When SnAlMg<sub>6</sub> (P4/mmm) is calculated with DFT-HSE06, the volume of the unit cell is 172.5 Å³ and the number of formula units Z is 1.
We ran DFT-PBEsol on Mg4Sn3S7 (Imm2) and found that its volume of the unit cell (28 atoms) is 572.0 Å³.
We ran r²SCAN+D3(BJ) on BSe (R-3m) and found that its volume of the unit cell (hexagonal axes) is 194.0 Å³ and its number of atoms in the cell is 12.
We ran DFT-r2SCAN on AgNiTi<sub>2</sub> (P4mm) and found that its volume of the unit cell (4 atoms) is 60.45 Å³.
When PdCs<sub>2</sub>S (Cmcm) is calculated with DFT-HSE06, the volume of the unit cell (16 atoms) is 510.6 Å³.
When Ni<sub>3</sub>Ca<sub>2</sub>As (R-3m) is calculated with PET-MAD-S 1.6 (machine-learned potential), the volume of the unit cell (hexagonal axes, Z = 3) is 282.7 Å³.
When NbW4Mo5 (P4/mmm) is calculated with MACE-MPA-0 (machine-learned potential), the volume of the unit cell is 160.7 Å³, the number of atoms in the cell is 10 and the volume per atom is 16.07 Å³.
When AuPtMo (Cmmm) is calculated with BEEF-vdW, the volume of the unit cell is 198.3 Å³, the number of formula units Z is 4 and the volume per atom is 16.52 Å³.
When In2SnSTe2 (P3m1) is calculated with optB88-vdW, the volume of the unit cell (6 atoms) is 176.9 Å³ and the volume per atom is 29.48 Å³.
When fluorite-type cobalt disilicide is calculated with BEEF-vdW, the volume of the unit cell is 154.1 Å³ and the number of formula units Z is 4.
We ran HSEsol on Sn<sub>8</sub>Zn<sub>7</sub>CuAs<sub>16</sub> (I-4) and found that its volume of the unit cell (64 atoms) is 1568 Å³ and its volume per atom is 24.50 Å³.
We ran vdW-DF on Ni<sub>2</sub>CoFe (Pmm2) and found that its volume of the unit cell is 139.7 Å³ and its number of atoms in the cell is 12.
We ran AM05 on SnNiCuAu (F-43m) and found that its volume of the unit cell is 239.8 Å³ and its number of atoms in the cell is 16.
We ran DFT-PBE on BiCaLi (Pnma) and found that its volume of the unit cell is 316.4 Å³, its number of formula units Z is 4 and its volume per atom is 26.37 Å³.
When Pb<sub>2</sub>YPS<sub>6</sub> (Fm-3m) is calculated with DFT-PBEsol, the volume of the unit cell (40 atoms) is 867.0 Å³ and the volume per atom is 21.67 Å³.
We ran r²SCAN+rVV10 on Pb<sub>2</sub>K<sub>2</sub>Se<sub>3</sub> (C2/c) and found that its volume of the unit cell is 966.0 Å³ and its number of formula units Z is 4.
We ran DFT-r2SCAN on Al<sub>4</sub>Mg<sub>7</sub>La<sub>3</sub> (C2/m) and found that its volume of the unit cell is 696.9 Å³ and its number of atoms in the cell is 28.
When Ag3Pd (Pm-3m) is calculated with r²SCAN+D3(BJ), the volume of the unit cell is 64.89 Å³ and the number of formula units Z is 1.
When Ba2HfTiO6 (Fm-3m) is calculated with DFT (LDA) (remark: doubtful: the cells may differ in a second way, such as a distortion that only some of them made, so their differences needn't come from the stated change), the volume of the unit cell is 525.5 Å³, the number of atoms in the cell is 40 and the volume per atom is 13.14 Å³.
We ran PET-OMat-S (machine-learned potential) on NiRhLa (Imma) and found that its volume of the unit cell (Z = 4) is 212.4 Å³.
We ran DFT (LDA) on Pd<sub>4</sub>V<sub>3</sub> (P6/mmm) and found that its volume of the unit cell (Z = 1) is 94.09 Å³ and its volume per atom is 13.44 Å³.
We ran DFT (LDA) on Sn<sub>2</sub>CGe (R3m) and found that its volume of the unit cell (hexagonal axes, 12 atoms) is 261.6 Å³.
When MgPdGa (P21/c) is calculated with DFT-PBEsol, the volume of the unit cell is 204.0 Å³ and the number of atoms in the cell is 12.
We ran DFT-r2SCAN on HfNi3 (Pm-3m) and found that its volume of the unit cell is 50.44 Å³, its number of formula units Z is 1 and its volume per atom is 12.61 Å³.